First-principles data

compound & space group & functional & unit cell volume (hexagonal axes) [Å³] & number of formula units Z \\
\hline
rhombohedral Al2S3 & #148 & LDA & 511.7 & 6 \\